Calculated properties

- CuPtO3 (R-3): HSE06 density of states N(E) averaged over approximately E_F ± 0.2 eV 0.523 states/eV per atom
- InSb2Se, 2D form, bilayer, 0° twist, Sb atop Se: LDA density of states N(E) averaged over approximately E_F ± 0.2 eV 0.395 states/eV per atom, adhesion energy between the two layers 0.252 J m⁻²
- OsF6 (R-3): LDA density of states N(E) averaged over approximately E_F ± 0.2 eV 0.920 states/eV per atom, electron spin polarization in an energy window around E_F 99.93 %, maximum spin magnetic moment on a single atom 1.335 μB
- Fe-Pd compound FePd5 (Cmmm): mBEEF density of states N(E) averaged over approximately E_F ± 0.2 eV 0.694 states/eV per atom, electron spin polarization in an energy window around E_F -55.69 %, maximum spin magnetic moment on a single atom 3.531 μB